* OsRb2Br4F2 (C2/m), 189Os Mössbauer spectrum: r2SCAN+rVV10 δ(Os) relative to the ¹⁸⁹Ir source 0.94 mm/s
* Os2Cs4OCl10 (Pbca), 189Os Mössbauer spectrum: r2SCAN+rVV10 δ(Os) relative to the ¹⁸⁹Ir source 1.03 mm/s